Crystal	Symmetry	Theory	Result
TlCuAsBr₆	C2, monoclinic	r2SCAN+rVV10	unit cell volume 545.6 Å³; number of atoms in the cell 18; volume per atom 30.31 Å³
Sr2Cd3I10	C2/m	HSE06+D3	unit cell volume 1134 Å³; number of atoms in the cell 30